Simulation summary

GGA-PBE gives AlRbSiO4 [P63, #173] a volume of the conventional unit cell (Z = 2) of 219.2 Å³ and a volume per atom of 15.66 Å³.
r2SCAN+D3(BJ) predicts that CH3SnNO [Pnma, #62] has a volume of the conventional unit cell (Z = 4) of 382.5 Å³.
GGA-PBEsol predicts that Ir2La [Fd-3m, #227] has a conventional cell volume of 446.0 Å³ and a number of atoms in the cell of 24.
AM05 predicts that rock-salt PbSe [Fm-3m] has a unit cell volume of 229.8 Å³ and a number of formula units Z of 4.
r2SCAN meta-GGA gives ZnIrSr2 [R3m, #160] a volume of the unit cell (hexagonal axes, 12 atoms) of 392.5 Å³ and a volume per atom of 32.70 Å³.
r2SCAN meta-GGA gives W2ScGe [P-1, #2] a cell volume (Z = 20) of 1386 Å³.
MEAM (force field) gives NiCoMn2 [Cmmm, #65] a volume of the conventional unit cell of 92.58 Å³ and a number of formula units Z of 2.
r2SCAN meta-GGA gives Zn5Rh6Hf [Cmmm, #65] a cell volume V (24 atoms) of 333.1 Å³.
GGA-PBE gives TaHfAlO6 [P-31c, #163] a cell volume V of 201.2 Å³, a number of atoms in the cell of 18 and a volume per atom of 11.18 Å³.
PET-OMat-S (machine-learned potential) gives AlInSc2N4 [P4mm, #99] a conventional cell volume of 90.31 Å³ and a number of formula units Z of 1.
MACE-MPA-0 (machine-learned potential) predicts that AlScLu2O6 [P4/mmm, #123] has a cell volume of 112.5 Å³ and a number of formula units Z of 1.
DFT-LDA predicts that Hg5CdTe6 [C2, #5] has a unit-cell volume of 677.7 Å³ and a number of atoms in the cell of 24.